Within MS0, K4NiO4 (C2/m) (spins ferromagnetic) is found to have a largest on-site spin moment of 0.967 μB.